Computed values

L12 VRh3; PET-MAD-S 1.6 (machine-learned potential); conventional cell volume (Z = 1): 53.68 Å³; volume per atom: 13.42 Å³
CrMoN2 (R-3m); MACE-MPA-0 (machine-learned potential) (remark: not the ground state; doubtful: it relaxed to a cell whose proportions differ from the given one's by over 8%); conventional cell volume (hexagonal axes): 115.5 Å³; number of atoms in the cell: 12
Pb(NH3)2Br2 (C2/m); r2SCAN+rVV10; conventional cell volume (Z = 2): 364.5 Å³
Zr2TaSe (P4/nmm); r2SCAN; conventional cell volume: 171.1 Å³; number of formula units Z: 2; volume per atom: 21.39 Å³
Ga2Al2NP3 (Cm); r2SCAN; conventional cell volume (16 atoms): 279.9 Å³; volume per atom: 17.49 Å³
PtAu (P4/mmm); PET-OMAD-S (machine-learned potential); conventional cell volume (Z = 1): 31.75 Å³
barium stannate (BaSnO3) (I4/m); rigid-ion Morse (force field); conventional cell volume (Z = 8): 667.0 Å³
KLiAl2Te4 (I-4); r2SCAN; conventional cell volume: 539.8 Å³; number of formula units Z: 2; volume per atom: 33.74 Å³
chalcopyrite GaAlAs2; PET-OMAD-S (machine-learned potential); conventional cell volume: 365.4 Å³; number of atoms in the cell: 16
CoAgGe2 (Pmn21); PBE; conventional cell volume (Z = 2): 134.2 Å³
InAu2Sb (Pm); PBEsol; conventional cell volume (4 atoms): 85.46 Å³
CdZn2STe2 (C222); PBEsol; conventional cell volume (Z = 2): 287.4 Å³
Pd2HfSe2 (P-3m1); r2SCAN; conventional cell volume (5 atoms): 103.2 Å³
Nb2Co2In (P4/mbm); MACE-MPA-0 (machine-learned potential); conventional cell volume (Z = 2): 154.1 Å³; volume per atom: 15.41 Å³
MoFe (R-3m); PBE (remark: not the ground state); conventional cell volume (hexagonal axes, 6 atoms): 81.88 Å³; volume per atom: 13.65 Å³
Ca2Sc2O5 (P-3m1); r2SCAN+rVV10; conventional cell volume (18 atoms): 223.6 Å³
B1 lithium bromide; PBEsol; conventional cell volume: 158.3 Å³; number of formula units Z: 4; volume per atom: 19.79 Å³
CaRh3B2 (P6/mmm); r2SCAN; conventional cell volume (Z = 1): 78.06 Å³
CrRh3O6 (R-3m); r2SCAN+U; conventional cell volume (hexagonal axes): 314.4 Å³; number of atoms in the cell: 30
Co5Sb4 (I4/m); SevenNet-l3i5 (machine-learned potential); conventional cell volume (Z = 2): 304.5 Å³
TaCo2Ni (R-3m); r2SCAN; conventional cell volume (hexagonal axes, Z = 9): 426.2 Å³
Al4PSb3 (P3m1); PET-OMat-S (machine-learned potential); conventional cell volume (8 atoms): 221.8 Å³
CuGeO3 (P4/m); r2SCAN; conventional cell volume (20 atoms): 311.2 Å³; volume per atom: 15.56 Å³
In4Bi3Sb (P-43m); r2SCAN+rVV10; conventional cell volume: 296.2 Å³; number of atoms in the cell: 8